First-principles data

BEEF-vdW, on RPBE's structures predicts that the (310) surface of BaPd4Bi12 in Im-3 (slab: large) has an E_ads(H) from BEEF-vdW of 0.30 eV.